DFT results

r2SCAN+U predicts that KIn2PuI6 (space group R3, rhombohedral) has a V_zz(K) of 0.43 ×10²¹ V/m², a η_Q(K) of 0.20, an absolute value of the nuclear quadrupole coupling constant of potassium of 0.630 MHz and a highest-frequency K NQR line of 0.317 MHz.
r2SCAN+rVV10 predicts that C10H8Cl2O3 (space group Cc, monoclinic) has an E_f of -0.30 eV atom⁻¹.